Nb10W [C2/m] by LDA -> electronic DOS in a window of about ±0.4 eV centered on the Fermi energy 1.319 states/eV per atom
Pt4S4Se3Te [Pm] by HSE06+D3(BJ) (remark: doubtful: it relaxed to a cell whose proportions differ from the given one's by over 8%) -> electronic DOS in a window of about ±0.4 eV centered on the Fermi energy 0.148 states/eV per atom